First-principles data

BaCaGa [P4/nmm] by r2SCAN → spectral position of the reflectivity minimum 520 nm, reflectance at the local minimum of the reflection spectrum 45 %
Ti$_2$CuAu$_3$In$_2$ [P-4m2] by HSE06 → net magnetic moment μ 0.00 Bohr magnetons per atom
CaIrZnAl [C2/m] by r2SCAN → Ir 5d orbital occupancy per atom 8.6, occupied Ir 5d band center relative to the Fermi level -2.64 eV, Zn 3d orbital occupancy per atom 10, occupied Zn 3d band center relative to the Fermi level -7.29 eV, Al 3p orbital occupancy per atom 2.4, occupied Al 3p band center relative to the Fermi level -3.19 eV
Zr$_3$Te$_4$Se$_2$ [Cm] by LDA → calculated energy gap 0.00 eV
Ta$_4$CrMn$_3$ [P4/mmm] by r2SCAN → CIELAB lightness 80, a* (CIELAB colour) 0.00, yellowness (b*) -2, chroma C* 2
La$_2$Ir$_4$GaSi$_3$ [P-4m2] by r2SCAN → modulus of elasticity in shear 59.2 GPa, elastic modulus 159 GPa, Poisson's coefficient ν 0.35, crystallographic density D$_x$ 11.2 g/cm^3, bulk modulus 172 GPa, A^U 0.27
LBO (LiB$_3$O$_5$), n-type carriers by r2SCAN + SOC → max. power factor/τ (T = 300 K) 14 ×10¹⁰ W/(m K² s), max. power factor/τ (T = 600 K) 28 ×10¹⁰ W/(m K² s), max. power factor/τ (T = 900 K) 36 ×10¹⁰ W/(m K² s)
GaAlZrO$_5$ [P-1], spin-unpolarized by r2SCAN+U → calculated energy gap 4.55 eV
K3Dy3US8 [R-3m] by r2SCAN+rVV10 shifted to the HSE06 gap (remark: 4f levels left out) → calculated excess of the optical onset over the energy gap 0.03 eV, E$_{onset}$ (direct absorption, α = 10/μm) 4.59 eV, direct contribution to the absorption coefficient at 589 nm 0.00 per μm, ideal PCE at 0.5 μm absorber thickness (direct transitions only) 4.9 %
TaVGaC [P-3m1] by r2SCAN → average interband ε₂ between 800 and 2500 nm 27
CuPtSbS$_2$ [Cmc2$_1$], 121Sb Mössbauer spectroscopy by r2SCAN → Sb isomer shift δ (vs. InSb) -0.10 mm/s, Mössbauer quadrupole coupling of antimony -10.61 mm/s, Sb-site V$_{zz}$ 24.2 ×10²¹ V/m², EFG asymmetry parameter η at the Sb site 0.11
RaBOF$_3$ [P2$_1$/c] by r2SCAN → E_above_hull 0.0 meV/atom, cohesive energy (E$_{coh}$) 5.71 eV/atom, crystallographic density D$_x$ 6.22 g/cm^3, ΔE$_f$ with SOC -3.521 eV/atom
C$_{12}$H$_{22}$Co$_5$O$_{14}$ [P-1] by r2SCAN+rVV10 → elastic tensor component C$_{45}$ -2.2 GPa, elastic tensor component C$_{46}$ 1.2 GPa, elastic tensor component C$_{56}$ 2.5 GPa
Zr8C4N3 [C2/m] by r2SCAN → elastic tensor component C$_{44}$ 156 GPa, elastic tensor component C$_{55}$ 154 GPa, elastic tensor component C$_{66}$ 149 GPa, elastic tensor component C$_{15}$ 0.7 GPa, elastic tensor component C$_{25}$ 0.2 GPa, elastic tensor component C$_{35}$ 0.7 GPa
CsNaRuF$_6$ [P312] by r2SCAN → volume per atom 20.0 Å3/atom
Zr$_3$VSe$_8$ [R-3m], freestanding sheet, thickness 1 layer by rVV10 → cleavage energy 0.37 J m⁻²
NaI·2H$_2$O [P-1] by r2SCAN+rVV10 and r2SCAN → band center of the strongest IR absorption 3585 cm⁻¹, maximum IR mode intensity 1517 km/mol, combined IR intensity of all vibrational modes 5238 km/mol, highest polar longitudinal optical phonon frequency 3657 cm⁻¹
Ni$_3$N [P6$_3$22] by BEEF-vdW → volume per atom 10.1 Å3/atom
InGa$_4$As$_2$Sb$_3$ [R3m], Ge atom occupying a Sb lattice site ($\mathrm{Ge_{Sb}}$) (site 3 of 3), 1/9 substitution by PBEsol (remark: doubtful: it relaxed to a cell whose proportions differ from the given one's by over 8%) → near-Fermi-level density of states (DOS, window half-width ≈ 0.4 eV) 0.153 states/eV per atom
LaCuO3 [R-3c], at 300 K by r2SCAN → κ$_L$ along a 2.9 W/m·K, phonon thermal conductivity along b 2.9 W/m·K, lattice thermal conductivity along [001] 4.0 W/m·K
NaSrHgBi [Amm2] by r2SCAN+rVV10 → calculated energy gap 0.00 eV
ZrMn [Fd-3m] by r2SCAN → formation energy -0.11 eV/atom
CsTlY$_2$S$_4$ [P-6m2], T = 600 K by r2SCAN+rVV10 → median heat-carrier MFP 4.8 nm, median phonon group velocity (heat-carrying modes) 2.2 km s⁻¹, median τ of heat-carrying phonons 2.5 ps
RhGe$_2$ [Fm-3m] by r2SCAN → formation energy -0.28 eV/atom
NaIrSe$_2$ [R3m] by r2SCAN → effective mass of electrons 0.30 m0
BaMg2IrGe [P4/mmm] by r2SCAN → ρλ figure of merit along the worst transport axis 35.4 ×10⁻¹⁶ Ω m², spin polarisation of the current 16 %
Ca$_2$ZrSe$_4$ [Pbam], T = 300 K by r2SCAN+rVV10 → median heat-carrier MFP 7.0 nm, median phonon group velocity (heat-carrying modes) 2.1 km s⁻¹, median τ of heat-carrying phonons 3.4 ps
K$_2$DyBiS$_4$ [P2/m] by r2SCAN+rVV10 → effective mass of electrons 0.47 m0
La$_2$Zn$_{17}$ [R-3m], slab: large by RPBE (remark: −0.68 eV on another face) → CO adsorption energy using the revised PBE functional of Hammer, Hansen and Nørskov -0.45 eV
LiCaAs [Pnma], T = 300 K by r2SCAN → 50% thermal conductivity accumulation frequency at 100 nm grain size 90 cm⁻¹, 90% thermal conductivity accumulation frequency at 100 nm grain size 144 cm⁻¹
TiGeO$_4$ [I-4m2], (001) plane strained biaxially by +1% by r2SCAN → wavenumber of the lowest-lying optical phonon at the Brillouin zone centre (negative if imaginary) 190.3 cm⁻¹, direction-averaged lattice contribution to the thermal conductivity at 300 K 21.18 W/m·K, κ$_L$ (⊥ c, 300 K) 22.64 W/m·K, c-axis lattice thermal conductivity at 300 K 18.25 W/m·K, mean κ$_{lat}$ of the monoisotopic crystal at T = 300 K 21.53 W/m·K
Mn2Zr3Se8 [C2/m] by r2SCAN+rVV10 → effective mass of electrons 0.49 m0